With r2SCAN meta-GGA, we obtain for Al₅₄Co₁₂La₅ (P6/mmm, no. 191) a total magnetic moment per formula unit of 0.00 μB.